When monoclinic La2C2P4ClF in Pm is calculated with r²SCAN, the volume is 22.1 Å³ per atom.